Simulation summary

Within DFT (PBEsol), BaSrMg$_{4}$Cu$_{2}$In$_{2}$ (space group No. 99) (superlattice, 1/1 stacking) is found to have a mean density of states in a window of roughly ±0.4 eV centred on E$_{F}$ of 0.651 states/eV per atom. Within LAK, TiWNi2Si2 (space group P21/m) (at 5 GPa) is found to have a mean density of states in a window of roughly ±0.4 eV centred on E$_{F}$ of 0.571 states/eV per atom. A neutral Pd-on-Fe antisite (next to 3 Fe, 8 Ni and 1 Pd) in Fe$_{4}$PdNi$_{7}$ (space group No. 2) (24-atom supercell) was studied in r2SCAN meta-GGA, where its mean density of states in a window of roughly ±0.4 eV centred on E$_{F}$ equals 0.785 states/eV per atom, its spin polarization P close to the Fermi level equals -64.92 %, its cell spin magnetic moment equals 32.06 μB and its maximum atom-resolved spin moment equals 3.149 μB. Cs2RuCl4Br2 (space group I4/mmm) was studied in DFT-LDA, where its mean density of states in a window of roughly ±0.4 eV centred on E$_{F}$ equals 0.504 states/eV per atom, its spin polarization P close to the Fermi level equals -64.88 % and its maximum atom-resolved spin moment equals 1.345 μB.